Within derived from the RPA on the spins' coupling (on r²SCAN+U's orbitals), As4 F25 Fe2 H3 O2 (space group Pm, no. 6) is found to have a lead of the best antiparallel order over parallel spins by the RPA of 200 meV per magnetic atom.